{"formula": "tetragonal ordered PbZr0.25Ti0.75O3", "sg": "I4mm", "case": "conduction electrons", "xc": "r²SCAN + spin-orbit coupling", "thermoelectric power at room temperature and a carrier density of 1e+18 cm⁻³ [μV K⁻¹]": -616, "thermoelectric power at room temperature and a carrier density of 1e+19 cm⁻³ [μV K⁻¹]": -418, "thermoelectric power at room temperature and a carrier density of 1e+20 cm⁻³ [μV K⁻¹]": -220, "thermoelectric power at room temperature and a carrier density of 1e+21 cm⁻³ [μV K⁻¹]": -50}
{"formula": "P63/mmc Mg(0001) on P63/mmc MnSb(10-10)", "xc": "r²SCAN+rVV10", "interfacial work of separation [J m-2]": 1.07, "minimum distance across the interface d_min [Å]": 2.81, "contact potential difference (CPD) [eV]": -0.818}
{"formula": "monoclinic Dy2K3Te6Y", "sg": "C2/m", "xc": "r²SCAN+rVV10", "ΔE_f [eV/atom]": -1.7}
{"formula": "monoclinic CKN5O", "sg": "P21/c", "xc": "r²SCAN shifted to the HSE06 gap", "n_∞": 2.00, "clamped-ion dielectric permittivity ε(∞)": 4.00, "real part of the complex refractive index at 589 nm": 2.52, "Δn (long-wavelength limit)": 0.937, "optical anisotropy Δn (589 nm)": 1.876, "lowest photon energy with direct absorption coefficient α_dir ≥ 1 μm⁻¹ [eV]": 2.41}
{"formula": "YPt4Al3", "sg": "R-3m", "xc": "r2SCAN meta-GGA", "imaginary part of the dielectric constant due to interband transitions at 3 eV": 6.8, "imaginary part of the dielectric constant due to interband transitions at 5 eV": 6.6}
{"formula": "monoclinic BrCuTe", "sg": "P21/c", "xc": "r²SCAN+rVV10", "ΔE_f [eV/atom]": -0.3}
{"formula": "trigonal Br6GeRbV", "sg": "P312", "xc": "r²SCAN+U+rVV10", "net magnetization [μ_B/atom]": 0.2}
{"formula": "Sr2Rh2Ga3", "sg": "C2/m", "xc": "r2SCAN meta-GGA", "shear modulus μ [GPa]": 34.7, "elastic modulus (E) [GPa]": 90.0, "Poisson's ratio (μ)": 0.30, "density [g/cc]": 6.56, "bulk modulus B [GPa]": 71.1, "elastic anisotropy (universal index)": 1.3}
{"formula": "tetragonal MnRuV4", "sg": "P4/mmm", "xc": "r2SCAN meta-GGA", "avg. spin mag. moment per Mn (own + induced) [μ_B]": 2.01}
{"formula": "CuScOSe", "sg": "P4/nmm", "case": "temperature: 600, bands: hse06, carriers: holes, doping: 21", "xc": "perturbation theory (r²SCAN)", "ε_∞ used in AMSET": 8.6}
{"formula": "Ca2ZrSi4O12", "sg": "P21/m", "case": "electrons", "xc": "HSE06 + spin-orbit coupling", "thermoelectric power at room temperature and a carrier density of 1e+18 cm⁻³ [μV K⁻¹]": -429, "thermoelectric power at room temperature and a carrier density of 1e+19 cm⁻³ [μV K⁻¹]": -238, "thermoelectric power at room temperature and a carrier density of 1e+20 cm⁻³ [μV K⁻¹]": -95, "thermoelectric power at room temperature and a carrier density of 1e+21 cm⁻³ [μV K⁻¹]": -41}
{"formula": "hexagonal N2NbY", "sg": "P63/mmc", "xc": "r²SCAN + spin-orbit coupling", "remark": "The undoped crystal's own electrons and holes change the coefficient by 10 μV/K or more up to 10¹⁸ per cm³ at 300 K, up to 10¹⁹ at 600 K and up to 10²⁰ at 900 K, and the second set's often at heavier doping and lower temperature too. Those values hang on the gap, and on giving electrons and holes the same relaxation time. r2SCAN usually makes a gap too narrow. HSE06 gives these bands a gap of 0.35 eV", "ratio of electrical conductivity to relaxation time at room temperature without doping [×10¹⁸ per Ω m s]": 0.47, "ratio of electrical conductivity to relaxation time at 600 K without doping [×10¹⁸ per Ω m s]": 2.2, "ratio of electrical conductivity to relaxation time at 900 K without doping [×10¹⁸ per Ω m s]": 4.6}
{"formula": "cubic ordered Mg0.75Zn0.25Se", "sg": "P-43m", "case": "p-type conduction", "xc": "HSE06 + spin-orbit coupling", "thermoelectric power at 900 K and a carrier density of 1e+18 cm⁻³ [μV K⁻¹]": 737, "thermoelectric power at 900 K and a carrier density of 1e+19 cm⁻³ [μV K⁻¹]": 539, "thermoelectric power at 900 K and a carrier density of 1e+20 cm⁻³ [μV K⁻¹]": 343, "thermoelectric power at 900 K and a carrier density of 1e+21 cm⁻³ [μV K⁻¹]": 168}
{"formula": "Zn3Al2As4", "sg": "I-42m", "xc": "HSE06 hybrid DFT", "ΔE_f [eV/atom]": -0.3}
{"formula": "Sc5RhPt4", "sg": "P4/mmm", "xc": "r2SCAN meta-GGA", "ΔE_f [eV/atom]": -1.3}
{"formula": "triclinic Ba3Ga4O9", "sg": "P-1", "xc": "HSE06 hybrid DFT", "calculated smallest valence-to-conduction band separation at the same k-point [eV]": 4.74, "calculated E_g (with SOC) [eV]": 4.67}